With r²SCAN+rVV10 with HSE06 band edges, we obtain for O$_\text{Br}$ in tetragonal potassium hexabromoselenate(IV) in P4/mnc, no. 128 (at (0, 0, 0.24) on a 4e lattice site) a zero-phonon line energy E$_{ZPL}$ for capture of an electron by the defect with charge 0 of 1.30 eV, a relaxation energy E$_{rel}$ (electron capture, initial charge 0) of 0.94 eV, a mean phonon energy E$_{ph}$ for capture of an electron by the 0 charge state of 19 meV and a classical ΔE$_{b}$ for nonradiative electron capture at charge 0 of 0.04 eV.